Simulation summary

With r2SCAN, we obtain for cubic Y2Rh6C (space group No. 225) a bulk modulus of 192 GPa. With SevenNet-0 (machine-learned potential), we obtain for monoclinic MgGeIn2Sb2O8 (space group No. 8) (remark: doubtful: it relaxed to a cell whose proportions differ from the given one's by over 8%; without LO-TO splitting) a highest zone-center phonon of 615 cm-1. With r2SCAN+rVV10, we obtain for monoclinic C3H3NOS2 (space group No. 14) a quadrupole coupling size (N) of 2.54 MHz and a highest NQR line (N) of 2.24 MHz. Calculations on monoclinic K3Bi2ScTe6 (space group No. 12) with r2SCAN+rVV10 shifted to the HSE06 gap yield a refractive index at 589 nm (perpendicular to the ab plane) of 3.15, a refractive index at 589 nm (along a) of 4.46 and a refractive index at 589 nm (along b) of 4.50. Calculations on orthorhombic SrCu3O4 (space group No. 65) with r2SCAN and HSE06 yield a strongest infrared line of 539 cm-1, a strongest infrared line's intensity of 1729 km/mol, a total infrared intensity of 4211 km/mol and a highest polar longitudinal frequency of 679 cm-1. With r2SCAN, we obtain for the (113) surface of tetragonal LaPd2Al2 (space group No. 129) a surface energy of 1.31 J/m2. Calculations on monoclinic In2ScAlO6 (space group No. 12) with SevenNet-0+D3(BJ) (machine-learned potential) yield a shear modulus (Hill average) of 79.93 GPa, a Young's modulus (Hill average) of 207.9 GPa, a Poisson's ratio (Hill average) of 0.300, a longitudinal speed of sound in a polycrystal of 6.893 km/s, a transverse speed of sound in a polycrystal of 3.683 km/s and an elastic Debye temperature of 547.4 K. With r2SCAN+U+rVV10, we obtain for tetragonal CuFeI4 (space group No. 82) an electron effective mass of 4.70 m_e. With r2SCAN, we obtain for orthorhombic Hf2Rh3Pt3 (space group No. 47) an electrons per atom (filled shells, Hf 5d) of 2.9, a band centre from the Fermi level (filled shells, Hf 5d) of -3.36 eV, an electrons per atom (filled shells, Rh 4d) of 8.3, a band centre from the Fermi level (filled shells, Rh 4d) of -2.63 eV, an electrons per atom (filled shells, Pt 5d) of 8.8 and a band centre from the Fermi level (filled shells, Pt 5d) of -3.83 eV. Calculations on TlInBi2S4 (space group R-3m) (1 + 1 superlattice) with mBEEF yield a volume of 27.2 Å³/atom. With r2SCAN+U, we obtain for orthorhombic CsGaCrF6 (space group No. 74) an electrons per atom (filled shells, Cr 3d) of 4.3, a band centre from the valence band top (filled shells, Cr 3d) of -1.93 eV, an electrons per atom (filled shells, F 2p) of 5.6 and a band centre from the valence band top (filled shells, F 2p) of -6.52 eV. With r2SCAN, we obtain for Ca2Au12Zn5 (space group R-3m) a plasma frequency of 5.16 eV, a rms Fermi velocity of 7.87 ×10⁵ m/s, a resistivity times mean free path of 15.4 ×10⁻¹⁶ Ω m², a lowest plasma frequency of 4.91 eV, a highest plasma frequency of 5.65 eV and a resistivity times mean free path along best axis of 13.7 ×10⁻¹⁶ Ω m².